First-principles data

According to r2SCAN, La2GaGe in Amm2 has a ⟨V$_{Bader}$⟩(La) of 26.4 Å^3, a ⟨V$_{Bader}$⟩(Ga) of 27.4 Å^3 and a ⟨V$_{Bader}$⟩(Ge) of 30.2 Å^3.